Crystal & Symmetry & Method & Result \\
\hline
NdIrInAl2Ga2 & P-4m2 & SevenNet-l3i5 (machine-learned potential) & unit cell volume (Z = 1) 139.3 Å³ \\
InNb$_{6}$Te & Pm$\bar{3}$, #200 & r2SCAN & unit cell volume (Z = 1) 148.0 Å³; volume per atom 18.50 Å³ \\
In$_{8}$AuCu$_{3}$ & P422, #89 & PBEsol & unit cell volume 237.3 Å³; number of atoms in the cell 12 \\
NbW4PtAl2 & Pm & rVV10 & unit cell volume (8 atoms) 129.6 Å³ \\
Sn$_{5}$Co$_{2}$Lu$_{3}$La & Cm, #8 & PET-OMat-S (machine-learned potential) & unit cell volume 516.2 Å³; number of formula units Z 2; volume per atom 23.46 Å³ \\
TaTe$_{4}$ & P4/mcc, #124 & PET-OMat-S (machine-learned potential) & unit cell volume 299.9 Å³; number of formula units Z 2 \\
CaB$_{4}$O$_{7}$ & Cmcm, #63 & PBEsol & unit cell volume 396.3 Å³; number of formula units Z 4 \\
Hf$_{2}$N & P$\bar{3}$m1, #164 & PBEsol & unit cell volume 45.65 Å³; number of atoms in the cell 3 \\
PbIn$_{2}$ & Fd$\bar{3}$m, #227 & PBE & unit cell volume (Z = 8) 703.4 Å³ \\
KNiO2 & C2/c & r2SCAN & unit cell volume 284.5 Å³; number of formula units Z 4 \\
Ca$_{2}$SrTeO$_{6}$ & R$\bar{3}$, #148 & optPBE-vdW & unit cell volume (hexagonal axes, Z = 3) 443.2 Å³ \\
KMgAlP2 & P2/m & HSE06 & unit cell volume 233.4 Å³; number of formula units Z 2 \\
paramelaconite (Cu$_{4}$O$_{3}$) & - & AM05 & unit cell volume 331.2 Å³; number of formula units Z 4 \\
Hg$_{3}$CdS$_{4}$ & P$\bar{4}$3m, #215 & LDA & unit cell volume 195.9 Å³; number of formula units Z 1 \\
TaTi$_{3}$Si$_{3}$Ge & Pm, #6 & PBE & unit cell volume 122.7 Å³; number of atoms in the cell 8 \\
V$_{3}$HfC$_{3}$Si & R3m, #160 & HSE06 & unit cell volume (hexagonal axes) 263.4 Å³; number of formula units Z 3 \\
SnZnCa & P6$_{3}$mc, #186 & r2SCAN+rVV10 & unit cell volume (6 atoms) 139.3 Å³ \\
SiSn & P3m1, #156 & SevenNet-l3i5 (machine-learned potential) & unit cell volume (6 atoms) 164.5 Å³ \\
NiPdTi$_{2}$Si$_{2}$ & Pmc2$_{1}$, #26 & MACE-MPA-0 (machine-learned potential) & unit cell volume 169.0 Å³; number of atoms in the cell 12; volume per atom 14.08 Å³ \\
MnCu$_{3}$S$_{4}$ & Pmn2$_{1}$, #31 & r2SCAN & unit cell volume 294.2 Å³; number of formula units Z 2; volume per atom 18.39 Å³ \\
Ni$_{31}$B$_{30}$ & C2/m, #12 & r2SCAN & unit cell volume 998.0 Å³; number of atoms in the cell 122 \\
ZnCa$_{4}$O$_{5}$ & I4, #79 & r2SCAN+rVV10 & unit cell volume (Z = 2) 257.8 Å³; volume per atom 12.89 Å³ \\
Zn5S3Se2 & R3m & Stillinger-Weber (force field) & unit cell volume (hexagonal axes) 630.5 Å³; number of formula units Z 3 \\
ScYRb$_{2}$S$_{4}$ & P2/m, #10 & PBEsol & unit cell volume 199.8 Å³; number of atoms in the cell 8 \\
Be$_{3}$Pb$_{3}$S$_{2}$Se$_{4}$ & Cm, #8 & PET-OMAD-S (machine-learned potential) & unit cell volume 581.4 Å³; number of formula units Z 2; volume per atom 24.23 Å³ \\
MoSi2-type PdTi$_{2}$ & - & LDA & unit cell volume (6 atoms) 90.45 Å³ \\
SnIn$_{2}$ZnO$_{6}$ & R3, #146 & r2SCAN+rVV10 & unit cell volume (hexagonal axes) 357.9 Å³; number of formula units Z 3; volume per atom 11.93 Å³ \\
Co$_{3}$Mo$_{3}$Nb$_{2}$ & Amm2, #38 & PBE & unit cell volume (16 atoms) 231.5 Å³ \\
InBAsSb & R3m, #160 & PBE+D3(BJ) & unit cell volume (hexagonal axes, Z = 3) 278.6 Å³; volume per atom 23.21 Å³ \\
Mn$_{2}$SeS & Pmc2$_{1}$, #26 & HSE06 & unit cell volume (8 atoms) 191.8 Å³ \\
NbTa$_{7}$N$_{6}$ & C2/m, #12 & PET-OMat-S (machine-learned potential) & unit cell volume 336.3 Å³; number of formula units Z 2; volume per atom 12.01 Å³ \\
CuPt-ordered Ga$_{2}$AsSb & R3m, #160 & PBEsol & unit cell volume (hexagonal axes) 307.1 Å³; number of formula units Z 3; volume per atom 25.59 Å³ \\